Computed values

When Ti4Co7Ge6 (space group Im-3m) is calculated with DFT (r2SCAN), the states at the Fermi level per eV per atom of its element (Ti 3d) is 0.84, the states at the Fermi level per eV per atom of its element (Co 3d) is 0.60, the states at the Fermi level per eV per atom of its element (Ge 4s) is 0.012 and the states at the Fermi level per eV per atom of its element (Ge 4p) is 0.094.
When TiTaW6 (space group P4/mmm) is calculated with DFT (r2SCAN), the unscreened plasma energy of free electrons is 6.91 eV, the lowest plasmon is 15.47 eV, the plasmonic quality −ε1/ε2 at 633 nm is 0.10, the sunlight absorbed by an opaque piece is 36 %, the daylight through a 10 nm film is 21 % and the width of hyperbolic range is 0.00 eV.
We ran HSE06+SOC on n-type carriers in tetragonal TlPt$_5$As (space group P4/mmm) and found that its Seebeck coefficient at 300 K (doping 1e+18 per cm³) is -2 μV/K, its Seebeck coefficient at 300 K (doping 1e+19 per cm³) is -2 μV/K, its Seebeck coefficient at 300 K (doping 1e+20 per cm³) is -2 μV/K and its Seebeck coefficient at 300 K (doping 1e+21 per cm³) is -4 μV/K.
When FeCoNiIr (space group Pmmm) is calculated with DFT (r2SCAN), the interband ε2 (0.5 eV) is 63, the interband ε2 (0.75 eV) is 38, the interband ε2 (1 eV) is 31, the interband ε2 (1.25 eV) is 32, the interband ε2 (1.5 eV) is 33 and the interband ε2 (2 eV) is 32.
When orthorhombic Sn$_2$Ga$_2$Ca$_3$ (space group Immm) is calculated with Meep, on r²SCAN, the wire-grid extinction ratio at 193 nm is 12.3 dB and the wire-grid transmittance at 193 nm is 28 %.
When the (401) surface of SiP (space group C2/m) is calculated with DFT (r2SCAN), the surface energy is 0.72 J/m².
When orthorhombic cadmium diphosphide (CdP$_2$) (space group Pna2$_1$) is calculated with r²SCAN+SOC, the undoped conductivity over relaxation time (900 K) is 0.00051 ×10¹⁸ per Ω m s.
When tetragonal Au$_3$BaGe (space group P4/nmm) is calculated with DFT (r2SCAN), the states at the Fermi level per eV per atom of its element (Ba 5d) is 0.77, the states at the Fermi level per eV per atom of its element (Au 5d) is 0.065, the states at the Fermi level per eV per atom of its element (Ge 4s) is 0.093 and the states at the Fermi level per eV per atom of its element (Ge 4p) is 0.39.
We ran DFT (r2SCAN) on hexagonal GaZrSc (space group P6$_3$/mmc) and found that its nearest neighbours (Sc–Ga) is 2.78 Å and its nearest neighbours (Zr–Zr) is 3.03 Å.
We ran DFT (r2SCAN) on Zr5Pt3 (space group P63/mcm) (remark: without LO-TO splitting) and found that its highest zone-center phonon frequency is 264 cm⁻¹.
When Cu3P2 (space group P-3m1) is calculated with the learned potential PET-MAD, at its own relaxed structure and not DFT's, the volume in a learned potential, at its own relaxed structure is 14.47 Å³ per atom, the formation energy in a learned potential, at its own relaxed structures is -0.044 eV per atom and the energy above rivals in a learned potential, at its own relaxed structures is 69 meV per atom.
When monoclinic BiTl$_2$O$_5$ (space group C2/c) is calculated with DFT (LDA), the density of states within about 0.4 eV of the Fermi level is 0.208 states/eV per atom.
We ran DFT (r2SCAN) on tetragonal Al$_5$Ga$_2$Ag (space group I4/mmm) and found that its mean Bader basin volume (Ag) is 20.2 Å³, its mean Bader basin volume (Ga) is 19.3 Å³ and its mean Bader basin volume (Al) is 14.4 Å³.
When Fe2Co3Ga (space group C2/m) is calculated with PBEsol+SOC, the net magnetic moment is 1.57 μB per atom.
We ran DFT (r2SCAN) on tetragonal Pt$_2$Hf$_2$Sr (space group I4/mmm) and found that its states at Fermi level with spin-orbit coupling is 0.57 per eV per atom.
When orthorhombic chromium vanadate (space group Cmcm) is calculated with r²SCAN+U+rVV10, the bulk modulus is 110 GPa. Measurements on it find a bulk modulus of 63 GPa (CrVO4-type).
When triclinic CrMgGd$_2$O$_6$ (space group P-1) is calculated with r²SCAN+U, the calculated least direct gap is 0.90 eV.
When monoclinic Ga$_2$Zn$_7$Ag$_2$ (space group C2/m) is calculated with DFT (r2SCAN), the elastic constant (C46) is -2.1 GPa.
When a neutral Ca-site vacancy in tetragonal Cu$_3$AuCa$_2$Ge$_4$ (space group P-4m2) (supercell size: 30 atoms) is calculated with EV93, the density of states within about 0.4 eV of the Fermi level is 0.426 states/eV per atom.
We ran r²SCAN+SOC on orthorhombic La$_4$N$_2$Te$_3$ (space group Pnma) and found that its r2SCAN gap with the coupling is 1.10 eV.
We ran HSE06+SOC on rhombohedral PbSb$_2$Te$_4$ (space group R-3m) and found that its undoped Seebeck coefficient (300 K) is -41 μV/K, its undoped Seebeck coefficient (600 K) is -13 μV/K and its undoped Seebeck coefficient (900 K) is 0 μV/K.
When trigonal AgCsSeBr$_6$ (space group P312) is calculated with r²SCAN+rVV10 shifted to the HSE06 gap, the calculated onset above band gap is 0.02 eV, the onset of direct absorption at 10 per μm is 2.68 eV, the direct absorption at 589 nm is 0.00 per μm and the efficiency of an ideal solar cell 0.5 μm thick by direct absorption is 8.2 %.
When monoclinic TaFeSr$_2$O$_6$(0 1 0) surface (space group P2$_1$/c) (terminated by a half layer of O over a half layer of O and Sr$_2$FeTaO$_2$) is calculated with r²SCAN+U, the moment within spheres of topmost atoms (Fe) is 3.71 μB.
We ran DFT (r2SCAN) on tetragonal SnAu$_2$U (space group I4/mmm) and found that its reflectance (450 nm) is 49 %, its reflectance (550 nm) is 64 %, its reflectance (633 nm) is 69 % and its reflectance (650 nm) is 69 %.